* Ba2Pt2Au2BiAsSb2 in Pm: PBEsol unit-cell volume 243.1 Å³, number of formula units Z 1
* D03 Cu3Al: PBEsol cell volume V (16 atoms) 192.4 Å³, volume per atom 12.03 Å³
* BCT-zinc oxide: LDA volume of the unit cell 96.35 Å³, number of atoms in the cell 8
* Ni6AlS2 in I4mm: PET-OMat-S (machine-learned potential) unit-cell volume (18 atoms) 223.1 Å³
* Rb3Na6SbAs2O12 in #23: PBEsol volume of the unit cell 777.4 Å³, number of atoms in the cell 48
* RuIrNi4Si6 in #25: HSE06 unit cell volume 143.3 Å³, number of formula units Z 1, volume per atom 11.94 Å³
* Ra3Co(CN)3 in #176: r2SCAN unit cell volume 443.0 Å³, number of atoms in the cell 20
* TiSn3O8 in #121: LAK unit cell volume 269.6 Å³, number of formula units Z 2
* xenotime yttrium phosphate in #141: PBEsol conventional cell volume (Z = 4) 284.6 Å³
* lanthanum yttrium sulfide in #62: r2SCAN+rVV10 unit cell volume (20 atoms) 501.2 Å³
* CaAlGaPo4 in I222: PBEsol volume of the unit cell 454.8 Å³, number of atoms in the cell 14, volume per atom 32.49 Å³
* Ruddlesden-Popper Ba2SnO4 in I4/mmm: LDA unit cell volume (14 atoms) 221.0 Å³